Li2Sr4Si4ON8 in P4/mnc by r2SCAN -> mean Bader effective charge Q_B of Li 0.86 e, mean Bader effective charge Q_B of Sr 1.51 e, mean Bader effective charge Q_B of Si 3.19 e, mean Bader effective charge Q_B of O -1.57 e, mean Bader effective charge Q_B of N -2.37 e
Ni4B3 in Pnma by r2SCAN -> mean Bader effective charge Q_B of Ni 0.18 e, mean Bader effective charge Q_B of B -0.23 e
Nb3CuAl3Si2 in P-62m by r2SCAN -> mean Bader effective charge Q_B of Nb 0.71 e, mean Bader effective charge Q_B of Cu -2.66 e, mean Bader effective charge Q_B of Al 1.63 e, mean Bader effective charge Q_B of Si -2.18 e
Dy6Mn23 in Fm-3m by r2SCAN -> mean Bader effective charge Q_B of Dy 1.24 e, mean Bader effective charge Q_B of Mn -0.32 e
Y₆AgGa₅ in No. 65 by r2SCAN -> mean Bader effective charge Q_B of Y 1.49 e, mean Bader effective charge Q_B of Ag -1.28 e, mean Bader effective charge Q_B of Ga -1.53 e
Ca3MgCu2 in C2/m by r2SCAN -> mean Bader effective charge Q_B of Ca 1.06 e, mean Bader effective charge Q_B of Mg 0.72 e, mean Bader effective charge Q_B of Cu -1.96 e
Cr2ZrO8 in P-3m1 by r2SCAN+rVV10 -> mean Bader effective charge Q_B of Cr 2.24 e, mean Bader effective charge Q_B of Zr 2.77 e, mean Bader effective charge Q_B of O -0.91 e
Sc₅CoIn₄ in No. 123 by r2SCAN -> mean Bader effective charge Q_B of Sc 1.32 e, mean Bader effective charge Q_B of Co -1.65 e, mean Bader effective charge Q_B of In -1.24 e
SrAg2In2 in Pnma by r2SCAN -> mean Bader effective charge Q_B of Sr 1.42 e, mean Bader effective charge Q_B of Ag -0.69 e, mean Bader effective charge Q_B of In -0.02 e
Ba₂Au₆InGe in No. 12 by r2SCAN -> mean Bader effective charge Q_B of Ba 1.42 e, mean Bader effective charge Q_B of Au -0.62 e, mean Bader effective charge Q_B of In 0.56 e, mean Bader effective charge Q_B of Ge 0.35 e
Cs₃BSe₃O₁₂ in No. 14 by r2SCAN -> mean Bader effective charge Q_B of Cs 0.92 e, mean Bader effective charge Q_B of B 2.44 e, mean Bader effective charge Q_B of Se 2.92 e, mean Bader effective charge Q_B of O -1.16 e
Sr₂LaZn₃ in No. 65 by r2SCAN -> mean Bader effective charge Q_B of Sr 1.24 e, mean Bader effective charge Q_B of La 1.15 e, mean Bader effective charge Q_B of Zn -1.21 e
Mo₃Rh₃Pt₂ in No. 47 by r2SCAN -> mean Bader effective charge Q_B of Mo 0.86 e, mean Bader effective charge Q_B of Rh -0.31 e, mean Bader effective charge Q_B of Pt -0.83 e
CePtCl₆ in No. 12 by r2SCAN+rVV10 -> mean Bader effective charge Q_B of Ce 2.18 e, mean Bader effective charge Q_B of Pt 0.69 e, mean Bader effective charge Q_B of Cl -0.48 e
Ba₂MgPd₃Sb₄ in No. 115 by r2SCAN+rVV10 -> mean Bader effective charge Q_B of Ba 1.28 e, mean Bader effective charge Q_B of Mg 1.55 e, mean Bader effective charge Q_B of Pd -0.67 e, mean Bader effective charge Q_B of Sb -0.53 e
Sc₄Fe₃In₁₆ in No. 123 by r2SCAN -> mean Bader effective charge Q_B of Sc 1.41 e, mean Bader effective charge Q_B of Fe -0.12 e, mean Bader effective charge Q_B of In -0.33 e